First-principles data

Within r2SCAN+U, CoIn2CrO6 (P21/c, #14) is found to have an atomic volume of 10.2 Å3/atom.

Within PBEsol, MoTiC2 (P-3m1, #164) is found to have an atomic volume of 10.4 Å3/atom.